Simulation summary

Crystal & Theory & Remark & Result \\
\hline
Al(111) on ScN(001) (rock salt structure) & r2SCAN+rVV10 & this method failed its lab check & work of separation 1.39 J/m²; work of adhesion (at most twice the metal's surface energy) 1.39 J/m²; contact angle 70 degrees \\
Im-3m Nb(110) on I-42m Cu2CdGeTe4(001) & r2SCAN+rVV10 & this method failed a lab check: work of separation & work of separation 2.41 J/m² \\
tin(100)–tungsten carbide-structured tantalum nitride (10$\bar{1}$0) interface & r2SCAN+rVV10 & - & work of separation 0.96 J/m²; work of adhesion (at most twice the metal's surface energy) 0.96 J/m²; contact angle 52 degrees; spacing 2.36 Å \\
magnesium silicon arsenide (101)/titanium cobalt antimonide (110) interface & r2SCAN+rVV10 & - & work of separation 1.72 J/m²; shortest distance across 2.26 Å; interface dipole -0.25 eV \\
platinum digermanide (010)/scandium monosulfide (100) interface & r2SCAN+rVV10 & - & work of separation 1.42 J/m²; shortest distance across 2.71 Å; contact potential 2.03 eV \\
indium niobate (010)/CuBS$_2$(101) interface & r2SCAN+rVV10 & - & work of separation 0.950 J/m²; shortest distance across 1.94 Å; interface dipole -0.205 eV \\
Zr$_3$Si(100)/BST50(110) [perovskite (100)] interface & r2SCAN+rVV10 & this method failed a lab check: work of separation & work of separation 2.94 J/m² \\
Fm-3m BaO(100) on P42/ncm AuBr(001) & r2SCAN+rVV10 & - & work of separation 0.330 J/m²; shortest distance across 3.14 Å; interface dipole -1.00 eV \\
titanium nitride (100)/zinc aluminum selenide (100) interface & r2SCAN+rVV10 & this method failed a lab check: work of separation & work of separation 0.34 J/m² \\
ruthenium diboride (110)/InGaSb$_2$(100) [zincblende (110)] interface & r2SCAN+rVV10 & this method failed a lab check: work of separation & work of separation 1.52 J/m² \\
Co$_2$MnSi(111)/gold(100) interface, lattice match 3 & r2SCAN+rVV10 & - & work of separation 3.35 J/m²; shortest distance across 2.55 Å; contact potential -0.950 eV \\
tantalum hemicarbide (0001)/strontium(10$\bar{1}$0) interface & r2SCAN+rVV10 & - & work of separation 1.96 J/m²; shortest distance across 3.03 Å; contact potential 2.39 eV \\
P-3m1 TiTe2(0001) on R-3m As(0001) & r2SCAN+rVV10 & - & work of separation 0.46 J/m²; shortest distance across 3.55 Å; contact potential 0.58 eV \\
Pt$_3$Si(10$\bar{1}$)/copper germanium selenide (010) interface & r2SCAN+rVV10 & this method failed a lab check: work of separation & work of separation 1.55 J/m² \\
NbPd$_3$(001)/ditantalum boride (001) interface & r2SCAN+rVV10 & - & work of separation 5.56 J/m²; shortest distance across 2.74 Å; contact potential -0.35 eV \\
cobalt(II) fluoride (100)/CdZnTe$_2$(100) [zincblende (110)] interface & r2SCAN+rVV10 & - & work of separation 0.592 J/m²; shortest distance across 2.08 Å; interface dipole 0.631 eV \\
cubic zinc sulfide (100)/zinc thiogallate (100) interface & r2SCAN+rVV10 & - & work of separation 1.97 J/m²; shortest distance across 2.22 Å; interface dipole 0.590 eV \\
scandium fluoride (110)/silver aluminate (10$\bar{1}$0) interface & r2SCAN+rVV10 & - & work of separation 0.69 J/m²; shortest distance across 1.83 Å; interface dipole 2.43 eV \\
P4/nmm TaMoN(001) on Fm-3m ZrN(100) & r2SCAN+rVV10 & - & work of separation 1.38 J/m²; shortest distance across 2.27 Å; contact potential 0.59 eV \\
iron palladium (001)/strontium oxide (100) interface & r2SCAN+rVV10 & this method failed a lab check: work of separation & work of separation 1.37 J/m² \\
AgScO$_2$(0001)/AlInN$_2$(110) [wurtzite (10-10)] interface, lattice match 2 & r2SCAN+rVV10 & - & work of separation 2.06 J/m²; shortest distance across 2.11 Å; interface dipole -0.857 eV \\
Ni$_5$Ge$_3$(100)/copper(111) interface & r2SCAN+rVV10 & - & work of separation 3.13 J/m²; shortest distance across 2.26 Å; contact potential -0.0890 eV \\
Im-3m Na(110) on Pm-3m RuAl(110), fit 2 & r2SCAN+rVV10 & - & work of separation 1.45 J/m²; shortest distance across 2.80 Å; contact potential -1.92 eV \\
gold(111)–tetragonal zirconia-structured hafnium oxide (001) interface & r2SCAN+rVV10 & this method failed a lab check: a work of adhesion's change between two substrates & work of separation 0.560 J/m²; work of adhesion (at most twice the metal's surface energy) 0.565 J/m²; contact angle 123 degrees \\